First-principles data

Task: estimate the r2SCAN meta-GGA result for Al2RhLi3 in P4/mmm.
Answer: unit cell volume 95.64 Å³ and number of formula units Z 1

Q: What does HSE06 hybrid DFT give for Ti2PbCaO6 in P4mm (remark: doubtful: it relaxed to a cell whose proportions differ from the given one's by over 8%)?
A: The cell volume is 128.7 Å³ and the number of formula units Z is 1.

Task: estimate the DFT-LDA result for In2Ge in Fm-3m.
Answer: unit cell volume (12 atoms) 298.9 Å³

Task: estimate the optB88-vdW result for sylvite (KCl).
Answer: cell volume V 247.0 Å³, number of atoms in the cell 8 and volume per atom 30.87 Å³

Task: estimate the r2SCAN meta-GGA result for V3P in I-4.
Answer: unit cell volume (Z = 8) 407.4 Å³ and volume per atom 12.73 Å³

Q: What does r2SCAN meta-GGA give for AsSeO in I4/mmm?
A: The volume of the unit cell is 198.7 Å³ and the number of formula units Z is 4.

Q: What does r2SCAN+rVV10 give for 2H-MoSe2?
A: The conventional cell volume is 125.4 Å³ and the number of atoms in the cell is 6.

Task: estimate the GGA-PBE result for Hf2SnGeSi4O16 in P-4m2.
Answer: unit-cell volume (24 atoms) 257.4 Å³ and volume per atom 10.72 Å³